DFT results

Within derived from the RPA on the spins' coupling (on r2SCAN+U's orbitals), LaMoO3 (space group Pnma) is found to have a RPA stabilization energy of the lowest antiferro- or ferrimagnetic order over FM of 134 meV per magnetic atom.